Calculations on intermetallic Sr$_{2}$IrAu$_{3}$Ga$_{4}$ in P$\bar{4}$m2 with DFT-r2SCAN yield a bulk modulus K of 82 GPa.